Simulation summary

compound  space group  method  remark  result
CsInCdCl6  P312  evGW0@r²SCAN  -  calculated smallest direct gap 6.742 eV
MgZrCu2  P63/mmc  r2SCAN meta-GGA  metallic, and in good metals electrons carry most of the heat  bulk over shear modulus 1.94; longitudinal sound speed 5.43 km/s; transverse sound speed 3.00 km/s; mean sound speed 3.34 km/s; Debye temperature 392 K; minimum lattice thermal conductivity 0.99 W/(m K)
C36H16N4O2  P-1  HSE06 hybrid DFT  -  calculated band gap 1.16 eV
Ta3B2(110)/Pt(111) junction  -  r²SCAN+rVV10  -  work of separation 5.84 J/m²; shortest distance across 2.48 Å; contact potential -0.88 eV